AlGaCa (C2/m) was studied in r²SCAN, where its bulk resistivity times mean free path along the axis where the product is largest equals 41.5 ×10⁻¹⁶ Ω m².
Within r2SCAN+rVV10, CoBaGe (P4/nmm) is found to have a bulk resistivity times mean free path along the axis where the product is largest of 88.5 ×10⁻¹⁶ Ω m².
Zn5Pt (P-62m) was studied in r²SCAN, where its bulk resistivity times mean free path along the axis where the product is largest equals 10.9 ×10⁻¹⁶ Ω m².
Within r2SCAN+rVV10, Au2Y6TeSe3 (C2/m) is found to have a bulk resistivity times mean free path along the axis where the product is largest of 41.4 ×10⁻¹⁶ Ω m².
ZnPd3Ba3 (C2/m) was studied in r²SCAN, where its bulk resistivity times mean free path along the axis where the product is largest equals 59.1 ×10⁻¹⁶ Ω m².
Dy2Ni2Al (Immm) was studied in r²SCAN, where its bulk resistivity times mean free path along the axis where the product is largest equals 25.0 ×10⁻¹⁶ Ω m².
AuNi2Se3 (P-3m1) was studied in r²SCAN, where its bulk resistivity times mean free path along the axis where the product is largest equals 57.7 ×10⁻¹⁶ Ω m².
Ag4SrAs2 (R-3m) was studied in r²SCAN, where its bulk resistivity times mean free path along the axis where the product is largest equals 143 ×10⁻¹⁶ Ω m².
ZnPd3Zr8 (P4/mmm) was studied in r²SCAN, where its bulk resistivity times mean free path along the axis where the product is largest equals 26.9 ×10⁻¹⁶ Ω m².
Within r²SCAN, Mn2YbSi2 (I4/mmm) is found to have a bulk resistivity times mean free path along the axis where the product is largest of 30.0 ×10⁻¹⁶ Ω m².
Within r²SCAN, In5Zr6Hf (P2/m) is found to have a bulk resistivity times mean free path along the axis where the product is largest of 28.2 ×10⁻¹⁶ Ω m².
NbSiP (I4/mmm) was studied in r²SCAN, where its bulk resistivity times mean free path along the axis where the product is largest equals 19.0 ×10⁻¹⁶ Ω m².